Computed values

rVV10 gives C6H4BrNO in P2_1/c, no. 14 a unit-cell volume (Z = 4) of 609.1 Å³ and a volume per atom of 11.71 Å³.

RPBE gives the Ti-Ta-Co-Al compound TiTaCoAl5 in P4/mmm, no. 123 a unit-cell volume of 123.7 Å³, a number of atoms in the cell of 8 and a volume per atom of 15.46 Å³.

revTPSS predicts that NaCl-type AlAs has a unit-cell volume of 144.5 Å³ and a number of atoms in the cell of 8.

DFT-PBEsol gives the La-Sm-Al compound La3SmAl2 in Pmc2_1, no. 26 a unit-cell volume of 339.6 Å³, a number of formula units Z of 2 and a volume per atom of 28.30 Å³.